Calculated properties

When CaCoCl₄ (calcium cobalt chloride) (Cmcm, orthorhombic) is calculated with r²SCAN+U+rVV10, the energy above hull (E_hull) is 70 meV atom⁻¹ and the theoretical density is 2.59 g/cm3.
When Y₅MgTe₄ (yttrium magnesium telluride) (I4/m, tetragonal) is calculated with r²SCAN, intrinsic part, bands filled at 300 K, the collinear spin Hall conductivity from r2SCAN with spins parallel to the spin current is 30 ħ/e S/cm and the spin-Hall conductivity (SHC) at the r²SCAN level is -113 ħ/e S/cm.
When InCrF6 (C2/m) is calculated with r²SCAN+U+rVV10, the energy above hull (E_hull) is 66 meV atom⁻¹ and the theoretical density is 4.65 g/cm3.
We ran r²SCAN+rVV10 on C₁₈H₃₀Br₂N₆O₈ (P1̄, triclinic) and found that its minimum H–Br interatomic distance is 2.31 angstrom.
We ran r²SCAN on SrAl₂Te₄ (strontium aluminum telluride) (I422, tetragonal) (-1.5% (001) biaxial strain) and found that its V/N is 33 Å^3/atom.
We ran r²SCAN+U+rVV10 on KAg2MnCl6 (P1) and found that its magnitude of CQ(Mn) is 3.80 MHz and its highest nuclear quadrupole resonance frequency of manganese is 1.10 MHz.
We ran r²SCAN on Pb₇V₄O₈F₁₈ (P2₁/c, monoclinic) and found that its 2p orbital population per O atom (occupied states) is 4.6, its centre of gravity of the occupied O 2p states with respect to the top of the valence band is -2.23 eV, its 2p orbital population per F atom (occupied states) is 5.6 and its centre of gravity of the occupied F 2p states with respect to the top of the valence band is -3.02 eV.
We ran r²SCAN on Gd3(BO3)2F3 (C2/c) (at 600 K) and found that its 50% quantile of the κL-weighted phonon frequency distribution for a 100 nm grain size is 58 cm⁻¹ and its 90% quantile of the κL-weighted phonon frequency distribution for a 100 nm grain size is 379 cm⁻¹.
We ran r²SCAN with spin–orbit coupling on holes in the valence band of GaGeSe (R3̄m, rhombohedral) (remark: The undoped crystal's own electrons and holes change the coefficient by 10 μV/K or more up to 10¹⁸ per cm³ at 900 K, and the second set's often at heavier doping and lower temperature too. Those values hang on the gap, and on giving electrons and holes the same relaxation time. r2SCAN usually makes a gap too narrow. HSE06 gives these bands a gap of 0.98 eV) and found that its peak thermoelectric power factor per relaxation time at room temperature is 6.3 ×10¹⁰ W/(m K² s), its peak thermoelectric power factor per relaxation time at 600 K is 16 ×10¹⁰ W/(m K² s) and its peak thermoelectric power factor per relaxation time at 900 K is 31 ×10¹⁰ W/(m K² s).
When NH4LiBeF4 (Pna21) is calculated with r²SCAN (remark: without LO-TO splitting), the highest optical phonon frequency at Γ is 3443 cm⁻¹.
When La₂Rh₄PdGe₃ (lanthanum rhodium palladium germanide) (P4̄m2, tetragonal) is calculated with r²SCAN, the spectral reflectance R(λ) at 450 nm is 47 %, the spectral reflectance R(λ) at 550 nm is 53 %, the spectral reflectance R(λ) at 633 nm is 56 % and the spectral reflectance R(λ) at 650 nm is 56 %.
We ran r²SCAN on Be₄SO₃ (Amm2, orthorhombic) (-1% (001) biaxial strain) and found that its a-axis length is 2.866 angstrom, its b-axis lattice constant is 6.619 angstrom, its lattice parameter c is 7.387 angstrom, its theoretical density is 2.752 g/cm3, its mean nearest-neighbour distance is 1.681 angstrom and its shortest Be–X distance (X in the first shell) is 1.590 angstrom.
We ran r²SCAN+rVV10 on Sr₅Sb₃F (I4/mcm, tetragonal) and found that its electron effective mass in the ab plane is 0.51 mₑ and its me*[001] is 0.60 mₑ.
We ran HSEsol on scheelite-type PbWO₄ and found that its a-axis length is 5.441 angstrom and its lattice parameter c is 11.881 angstrom. In the lab, it shows a = 5.45, c = 12.03 Å (H0_4).
We ran r²SCAN+rVV10 on the PdH₂S₄O₁₄ (101) surface (P2₁/c, monoclinic) (terminated by O (out of SO₃) over H, SO (out of SO₃), a half-occupied layer of O, a half-occupied layer of O, O, a half-occupied layer of O, 2 O (out of SO₃), S, H, Pd, S, SO₂ (out of SO₃) and 2 O, from the bulk band edges) and found that its surface ionisation energy is 7.5 eV.
When Cu4Mo5O17 (P-1) is calculated with HSE06 with spin–orbit coupling (remark: The electrons are so heavy that they may hop rather than move in bands, which the calculation assumes), the Seebeck coefficient at zero doping and T = 900 K is -174 μV/K.